- Ba3 Mn1 S5 (I4/mcm), T/K = 300: r2SCAN+rVV10 median mean free path of heat-carrying phonons 14 nm, v_median of heat-carrying phonons 2.1 km/s, τ_median of heat-conducting phonons 6.0 ps
- As3 Ge1 Si2 (C2/m), T/K = 300: r2SCAN+rVV10 median mean free path of heat-carrying phonons 120 nm, v_median of heat-carrying phonons 2.3 km/s, τ_median of heat-conducting phonons 42 ps